Calculated properties

Q: What does PET-OMAD-S (machine-learned potential) give for trigonal SrSn2Si2 (P-3m1)?
A: The cell volume V is 128.0 Å³ and the number of atoms in the cell is 5.

Q: What does r2SCAN meta-GGA give for rhombohedral ordered Sn0.5Ge0.5 (R-3m)?
A: The conventional cell volume (hexagonal axes, 12 atoms) is 345.7 Å³.

Q: What does DFT (PBE) give for Al5PSb4 (R3m)?
A: The unit cell volume (hexagonal axes) is 847.7 Å³ and the number of atoms in the cell is 30.

Task: estimate the GFN1-xTB (tight binding) result for trigonal SnGeSi4 (P3m1).
Answer: unit-cell volume 143.3 Å³ and number of formula units Z 1

Q: What does PET-OMat-S (machine-learned potential) give for monoclinic Cd3SSeTe (Cm)?
A: The cell volume V is 366.7 Å³ and the number of atoms in the cell is 12.

Q: What does r2SCAN meta-GGA give for tetragonal TaMn2Ga (P4/mmm)?
A: The cell volume V is 55.49 Å³ and the number of formula units Z is 1.

Q: What does PET-OMat-S (machine-learned potential) give for monoclinic Ir2BiSbP2 (P2_1)?
A: The unit-cell volume is 235.4 Å³, the number of formula units Z is 2 and the volume per atom is 19.62 Å³.

Task: estimate the DFT (PBEsol) result for cubic Ti4PdPt3Sn4 (P-43m).
Answer: unit cell volume (Z = 1) 232.5 Å³ and volume per atom 19.37 Å³

Q: What does r2SCAN meta-GGA give for YbHfO3 (Pnma)?
A: The unit cell volume is 254.0 Å³ and the number of atoms in the cell is 20.

Q: What does r²SCAN-L give for rhombohedral ordered Al0.5Ga0.5N (R-3m)?
A: The cell volume V (hexagonal axes, 12 atoms) is 106.2 Å³.

Q: What does DFT (PBEsol) give for tetragonal Fe3CoMn2 (P4/mmm) (remark: doubtful)?
A: The volume of the conventional unit cell (6 atoms) is 62.05 Å³.

Task: estimate the r²SCAN+U result for orthorhombic iron(II) phosphite (Pnma).
Answer: volume of the conventional unit cell (24 atoms) 237.4 Å³ and volume per atom 9.890 Å³

Task: estimate the DFT (PBE) result for hexagonal K5NaS3 (P-62m).
Answer: cell volume 303.8 Å³, number of atoms in the cell 9 and volume per atom 33.76 Å³

Task: estimate the DFT (PBE) result for hexagonal U3MnSb5 (P6_3/mcm).
Answer: unit-cell volume (Z = 2) 440.5 Å³

Q: What does HSE06 hybrid DFT give for SrHfPt2 (Cmmm)?
A: The cell volume (8 atoms) is 172.6 Å³.

Q: What does r2SCAN meta-GGA give for HBO2 (Cc)?
A: The unit-cell volume is 110.2 Å³ and the number of formula units Z is 4.

Task: estimate the r2SCAN meta-GGA result for triclinic Ba7ScHf6O20(OH) (P1).
Answer: unit cell volume (Z = 1) 513.0 Å³

Task: estimate the r2SCAN meta-GGA result for cubic CdMnCr4Se8 (F-43m).
Answer: cell volume (56 atoms) 1238 Å³ and volume per atom 22.10 Å³

Task: estimate the r2SCAN meta-GGA result for SrIrZn2 (P63/mmc).
Answer: unit cell volume 172.3 Å³ and number of formula units Z 2

Q: What does r2SCAN meta-GGA give for hexagonal YNi2Ge (P6_3/mmc)?
A: The volume of the conventional unit cell is 129.5 Å³, the number of atoms in the cell is 8 and the volume per atom is 16.19 Å³.

Task: estimate the r2SCAN meta-GGA result for orthorhombic ScNbSi (Pnma).
Answer: unit cell volume (Z = 4) 220.0 Å³ and volume per atom 18.33 Å³

Q: What does r²SCAN+rVV10 give for orthorhombic ruthenium disulfide (Pnnm)?
A: The cell volume (6 atoms) is 91.50 Å³.

Task: estimate the r2SCAN meta-GGA result for tetragonal ScFePt2 (I4/mmm).
Answer: unit cell volume 124.1 Å³ and number of atoms in the cell 8

Q: What does r2SCAN meta-GGA give for orthorhombic NbMo (Cmmm)?
A: The cell volume V is 66.67 Å³ and the number of atoms in the cell is 4.

Q: What does PET-MAD-S 1.6 (machine-learned potential) give for wurtzite GaN (P63mc)?
A: The unit cell volume (Z = 2) is 45.48 Å³.

Task: estimate the r2SCAN meta-GGA result for orthorhombic Ca2InSbN4 (Pmn2_1).
Answer: conventional cell volume 265.3 Å³, number of formula units Z 2 and volume per atom 16.58 Å³

Q: What does r2SCAN meta-GGA give for triclinic Ca8Si19O40F12 (P1)?
A: The unit cell volume is 1070 Å³ and the number of formula units Z is 1.

Task: estimate the HSE06 hybrid DFT result for InAl4SbAs4 (Imm2).
Answer: unit cell volume 503.7 Å³, number of formula units Z 2 and volume per atom 25.18 Å³

Task: estimate the HISS+SOC result for tetragonal Ba2NiPd3P8 (P-4m2).
Answer: unit cell volume 266.6 Å³ and number of formula units Z 1

Task: estimate the DFT (PBEsol) result for InSb2O4Br (P4/mmm).
Answer: volume of the conventional unit cell 124.0 Å³ and number of formula units Z 1

Q: What does r2SCAN meta-GGA give for orthorhombic TmCuO2 (Pnnm)?
A: The cell volume (8 atoms) is 100.6 Å³.

Task: estimate the r2SCAN meta-GGA result for rhombohedral PdPtCu2 (R3m).
Answer: unit cell volume (hexagonal axes) 162.1 Å³ and number of atoms in the cell 12